First-principles data

According to hybrid DFT (HSE06), Na2Rh2TiO6 in C2/m has a calculated E$_{gap}$ of 3.17 eV. At the DFT (r2SCAN) level, orthorhombic Sr$_7$SiN$_6$ in Pbcn, #60 shows a conduction-band density-of-states effective mass of 0.37 m_0, an effective density of states in the conduction band at room temperature of 5.6e+18 cm⁻³, an energy of the next conduction band above the lowest one of 0.56 eV, an effective hole mass of 7.9 m_0, a hole density-of-states effective mass of 12 m_0 and a VB effective density of states at room temperature of 9.8e+20 cm⁻³.